{"formula": "orthorhombic silicon monotelluride", "sg": "Cmc21", "xc": "HSE06 hybrid DFT", "HSE06 Fermi surface complexity factor for electrons": 3.3, "minimum eigenvalue of the electron effective mass tensor at the HSE06 level [mₑ]": 0.16, "HSE06 electron effective mass along the heaviest direction [mₑ]": 0.39, "smallest HSE06-calculated vertical energy difference between the electron band and the next band near the CB edge [eV]": 0.63, "assured n-type complexity factor calculated with the HSE06 hybrid functional": 3.3, "assured DOS mass md* for electrons from HSE06 [mₑ]": 0.56}